Crystal & Space group & System & Theory & Result \\
\hline
CeMgSn2 & I-42m & - & r2SCAN & mean net atomic charge of Ce from Bader analysis 1.30 e; mean net atomic charge of Mg from Bader analysis 1.42 e; mean net atomic charge of Sn from Bader analysis -1.36 e \\
Sn$_2$Si$_7$C & R3m & carbon-site boron (BC), substituted fraction x = 1/4 & r²SCAN+SOC & density of electronic states g(E) within roughly 0.4 eV on either side of the Fermi level 0.073 states/eV per atom \\
Ca$_2$PtGa$_7$ & P$\bar{4}$m2 & - & r2SCAN & reflectivity at 450 nm 61 %; reflectivity at 550 nm 61 %; reflectivity at 633 nm 60 %; reflectivity at 650 nm 60 % \\
ScPd$_2$Ga & Fm$\bar{3}$m & (110)-oriented surface, 11.1 Å slab & r2SCAN & γ$_{surf}$ 1.28 J/m^2 \\
La$_2$RhPd$_4$Sb$_3$ & P$\bar{4}$m2 & - & r2SCAN & ε′(633 nm) -1.1; imaginary relative permittivity (2nk) at 633 nm 12 \\
SrPdP & P6$_3$/mmc & - & r2SCAN & superconducting gap Δ 0.11 meV; spread in the pairing gap Δ 100 %; London magnetic penetration depth 50 nm; coherence length ξ 860 nm; phonon-enhanced Sommerfeld coefficient 4.7 mJ/(K² mol of formula units); density of states at the Fermi level for both spins 0.45 per eV per atom \\
HfTaNbAu & F$\bar{4}$3m & - & HSE06 & B$_0$ 176 GPa \\
Li4Bi3 & I4/mmm & - & vdW-DF3-opt2 & total magnetic moment per atom 0.00 μB per atom \\